Compound, Space group, Method, Result
NaMoO2, P-1, r²SCAN+U, unit cell volume (16 atoms) 169.0 Å³; volume per atom 10.56 Å³
Sc4RhCu2Sn, R-3m, DFT-PBEsol, "unit cell volume (hexagonal axes, Z = 3) 427.8 Å³"
LiAg4Zn4, I4/mmm, DFT-PBEsol, unit cell volume 269.1 Å³; number of atoms in the cell 18; volume per atom 14.95 Å³
ScAl2N3, P3m1, PET-OMat-S (machine-learned potential), volume of the unit cell (Z = 1) 71.74 Å³; volume per atom 11.96 Å³